InPt2Ba5 in I4/mcm, #140 by r2SCAN -> energy above hull (E_hull) 17 meV atom⁻¹, E_coh per atom 3.66 eV atom⁻¹, electronic DOS g(EF) 0.71 per eV per atom, unrenormalized Sommerfeld coefficient γ0 13.44 mJ/(mol K²), mass per unit volume 6.58 g cm⁻³, DFT+SOC formation energy -0.640 eV atom⁻¹
OsTeSe in P213, #198, element: Te by a learned potential, harmonic, on a structure that the potential relaxed and DFT didn't -> upper-to-lower edge frequency ratio of the lowest phonon band gap (machine-learning potential, 1 if no gap) 1.12, vibrational zero-point energy calculated with a machine learning force field 33.9 meV atom⁻¹, vibrational entropy at 298 K by a learned potential 91.2 J/(mol K), average vibrational frequency of Te from a machine-learning potential 176 1/cm, MLIP-predicted per-axis RMS thermal displacement of Te atoms at 298 K 0.055 Å